First-principles data

compound; symmetry; measured; functional; remark; result
ZnCd₃Te₄; P4̄3m; -; DFT (PBEsol); doubtful; "ε∞ (isotropic average) 9.554; n_avg (long-wavelength limit, mean over directions) 3.091"
CsIrTe2; P-3m1; -; AK13; -; "ε∞ (isotropic average) 9.254; n_avg (long-wavelength limit, mean over directions) 3.042"
ZnO; P42/mnm; "ZnO (P63mc): thermal conductivity 0.6 W/(cm K), thermal conductivity 54 W/(m K) (single crystal, along c, 300 K), refractive index 2 (visible); ZnO (wurtzite, P63mc): electronic permittivity 3.75, thermal conductivity 60 W/(m K) (in the basal plane)"; DFT (r2SCAN); doubtful; "ε∞ (isotropic average) 4.202; average κL at 300 K 26.38 W/m-K; lattice contribution to the thermal conductivity normal to the c axis at 300 K 24.72 W/m-K; c-axis phonon thermal conductivity κph at T = 300 K 29.70 W/m-K; isotropic average of the lattice thermal conductivity tensor at 300 K in the absence of isotopic disorder 28.21 W/m-K; n_avg (long-wavelength limit, mean over directions) 2.050"
AlBiCaO₄; C2/m; -; r²SCAN+D3(BJ); -; "ε∞ (isotropic average) 3.465; n_avg (long-wavelength limit, mean over directions) 1.861"